Calculated properties

[PBEsol+DMFT] NiPt5Rh2 [No. 139]: electronic heat capacity coefficient γ = 41.416 mJ/(mol K²)